DFT results

Cs3Ba2US6 in C2/m by r²SCAN+rVV10 → nearest-neighbour U–S distance 2.66 Å, nearest-neighbour Ba–S distance 3.14 Å, nearest-neighbour Cs–S distance 3.43 Å
Rb2Hg2Te2S in C2/m, No. 12 by r²SCAN+rVV10 → nearest-neighbour Hg–S distance 2.51 Å, nearest-neighbour Hg–Te distance 2.82 Å, nearest-neighbour Rb–S distance 3.23 Å